Simulation summary

With r2SCAN, we obtain for CsY(BH4)4 (No. 88) (remark: has imaginary modes) a most negative phonon frequency of -133 1/cm and a frequency of the highest phonon mode of 2586 1/cm.
Calculations on MnHgCoF6 (No. 102) with PBE+U yield a heat of formation of -2.33 eV atom⁻¹.